At the r²SCAN+U+rVV10 level, AgCl6Mo (C2, #5) shows a magnetic moment of 0.12 μB per atom.